First-principles data

Calculations on trigonal Ge<sub>4</sub>Te<sub>3</sub>Se (#156) with DFT (r2SCAN) yield a magnetic moment per formula unit of 0.00 μB. With DFT (PBEsol), we obtain for rhombohedral Hf<sub>2</sub>MnCo<sub>3</sub> (#166) a magnetic moment per formula unit of 2.50 μB. With r2SCAN+rVV10, we obtain for cubic RbCuBr<sub>3</sub> (#221) a magnetic moment per formula unit of 0.00 μB. With DFT (r2SCAN), we obtain for NbMn6RuAs2 (P4mm) (remark: the magnetic order is undecided) a magnetic moment per formula unit of 0.63 μB. Calculations on hexagonal Zr<sub>2</sub>RuGa<sub>3</sub> (#194) with DFT (r2SCAN) yield a magnetic moment per formula unit of 0.75 μB. With DFT (r2SCAN), we obtain for tetragonal LiGa<sub>2</sub> (#139) a magnetic moment per formula unit of 0.00 μB. With r2SCAN+rVV10, we obtain for Rb3NaPb4 (Cmcm) a magnetic moment per formula unit of 0.00 μB. Calculations on Mn2Ti3Sb(PO4)6 (R3) with r2SCAN+U yield a magnetic moment per formula unit of 1.00 μB. With DFT (r2SCAN), we obtain for Hf9Mo4S (P63/mmc) a magnetic moment per formula unit of 0.00 μB. Calculations on MoMn2B4 (Immm) with DFT (r2SCAN) yield a magnetic moment per formula unit of 4.25 μB. With DFT (r2SCAN), we obtain for tetragonal RbZnAl<sub>2</sub>P<sub>3</sub> (#131) a magnetic moment per formula unit of 0.00 μB. Calculations on monoclinic SrPbO<sub>2</sub> (#15) with DFT (r2SCAN) yield a magnetic moment per formula unit of 0.00 μB. Calculations on rhombohedral V<sub>2</sub>WCo<sub>9</sub> (#160) with DFT (PBE) yield a magnetic moment per formula unit of 0.01 μB. Calculations on cubic Tl<sub>2</sub>SBr<sub>6</sub> (#225) with r2SCAN+rVV10 yield a magnetic moment per formula unit of 0.00 μB. Calculations on rhombohedral RbClF<sub>6</sub> (#148) with r2SCAN+rVV10 yield a magnetic moment per formula unit of 0.00 μB. With r2SCAN+U+rVV10, we obtain for monoclinic Bi<sub>2</sub>NiO<sub>5</sub> (#9) a magnetic moment per formula unit of 0.00 μB. With HSEsol, we obtain for tetragonal AgMnSe<sub>2</sub> (#122) (remark: not the ground state; doubtful: it relaxed to a cell whose proportions differ from the given one's by over 8%) a magnetic moment per formula unit of 0.00 μB. Calculations on orthorhombic Na<sub>2</sub>TeO<sub>4</sub> (#55) with DFT (PBEsol) yield a magnetic moment per formula unit of 0.00 μB. Calculations on K4Co3FeO8 (P4mm) with r2SCAN+U yield a magnetic moment per formula unit of 1.00 μB. With DFT (r2SCAN), we obtain for orthorhombic YbCoNiSi<sub>2</sub> (#22) (remark: 4f moments left out; another spin order may be lower) a magnetic moment per formula unit of 0.96 μB. Calculations on hexagonal Y<sub>5</sub>In<sub>3</sub> (#193) with r2SCAN+rVV10 (remark: the magnetic order is undecided) yield a magnetic moment per formula unit of 0.00 μB. With PBEsol+SOC, we obtain for tetragonal YCuMnGe<sub>2</sub> (#119) a magnetic moment per formula unit of 3.25 μB. Calculations on monoclinic Pu<sub>4</sub>C<sub>2</sub>Br<sub>5</sub> (#12) with r2SCAN+rVV10 yield a magnetic moment per formula unit of 21.00 μB. With DFT (r2SCAN), we obtain for orthorhombic La<sub>2</sub>YPt (#62) a magnetic moment per formula unit of 0.4 μB.